Computed values

crystal; symmetry; system; functional; effective mass of electrons [m_0]
Se2S; P1; (001) biaxial strain, ε = -2.4%; r2SCAN+D3(BJ); 0.35